DFT results

Compound, Space group, Functional, Result
Zr8NiPdGa2, P422, PBEsol, unit cell volume (Z = 1) 230.7 Å³; volume per atom 19.23 Å³
Al6Ru2W, Fmmm, PBEsol, unit-cell volume (Z = 4) 513.7 Å³; volume per atom 14.27 Å³
NaNi4O5, P-1, r2SCAN, unit cell volume (Z = 2) 184.6 Å³
K2NiO2, I4/mmm, r2SCAN+U, unit cell volume (10 atoms) 196.7 Å³
CuPtSe2, P4_2/mmc, r2SCAN+rVV10, conventional cell volume (8 atoms) 165.0 Å³; volume per atom 20.63 Å³
B5N4P, Imm2, PET-OMat-S (machine-learned potential), unit cell volume (Z = 2) 139.0 Å³
Si4TiZn2Zr, P4mm, PET-OMAD-S (machine-learned potential), unit-cell volume (8 atoms) 117.8 Å³
Cs2MgPbS4, I-42m, PBEsol, cell volume 470.2 Å³; number of formula units Z 2
VTaC2, P4mm, PET-OMAD-S (machine-learned potential), conventional cell volume 120.0 Å³; number of atoms in the cell 12
AgCrZr2, P4/nmm, r2SCAN, unit cell volume (32 atoms) 613.1 Å³; volume per atom 19.16 Å³
K5NaSb2, P3m1, r2SCAN, cell volume 328.5 Å³; number of formula units Z 1
Ba2CaTi3O9, P-3m1, r2SCAN, cell volume V 184.7 Å³; number of formula units Z 1; volume per atom 12.32 Å³
InS2Sn, R-3m, r2SCAN, unit cell volume (hexagonal axes) 280.4 Å³; number of formula units Z 3
Na2BiAsO6, R-3, r2SCAN, unit cell volume (hexagonal axes) 338.4 Å³; number of atoms in the cell 30
InNi6Sn, P-6m2, PBEsol, volume of the conventional unit cell 99.58 Å³; number of atoms in the cell 8; volume per atom 12.45 Å³
C2SiZr, P3m1, PET-OMat-S (machine-learned potential), conventional cell volume (8 atoms) 107.8 Å³
AsBa3Ca3P5, R3, HSE12, "unit cell volume (hexagonal axes, 36 atoms) 1055 Å³; volume per atom 29.30 Å³"
HfNb4C2N3, R3m, SevenNet-0 (machine-learned potential), "cell volume V (hexagonal axes, Z = 3) 340.9 Å³"
InLaSe2, R3m, HSE06, "unit cell volume (hexagonal axes, 12 atoms) 389.0 Å³; volume per atom 32.41 Å³"
C6H12S2, P-1, rVV10, volume of the unit cell (Z = 2) 392.7 Å³
alpha-GeTe, R3m, PET-OMat-S (machine-learned potential), cell volume V (hexagonal axes) 170.1 Å³; number of formula units Z 3; volume per atom 28.34 Å³
α-MoO3, Pnma, vdW-DF3-opt2, conventional cell volume 203.4 Å³; number of atoms in the cell 16
Al4As3P, Pmm2, GFN1-xTB (tight binding), volume of the unit cell 172.3 Å³; number of atoms in the cell 8
MoPt2, I4/mmm, MACE-MPA-0 (machine-learned potential), unit cell volume (Z = 2) 95.63 Å³